Calculated properties

When a (10-11)-oriented surface of Cu3CdZnIn intermetallic (R3m, #160) is calculated with RPBE, the RPBE energy barrier for dissociative chemisorption of H2(g) is 0.68 eV, the RPBE transition-state energy for H2 dissociation is 0.68 eV and the E_ads(dissociated H2, adjacent fragments, RPBE) is -0.08 eV. When a (20-1)-oriented surface of lanthanum tungsten carbide La2W2C3 (C2/m, #12) is calculated with RPBE, the RPBE energy barrier for dissociative chemisorption of H2(g) is 0.00 eV, the E_ads(dissociated H2, adjacent fragments, RPBE) is -0.86 eV and the RPBE transition-state energy for H2 dissociation is -0.01 eV.